First-principles data

DFT-r2SCAN gives the (1 1 0) surface of cubic double perovskite Rb2KBiF6 (top layer 2 F, then Rb2KBiF2) an energy of filled surface states above the top of the valence band of 0.35 eV, an energy separation of unfilled surface states below the conduction-band bottom of 0.28 eV and a directionally averaged tensile surface stress of -0.1 N/m.
r2SCAN+rVV10 predicts that the (001) surface of CaBiS2F [P4/nmm] (ending in S over Bi) has an energy of filled surface states above the top of the valence band of 0.10 eV and a directionally averaged tensile surface stress of 0.2 N/m.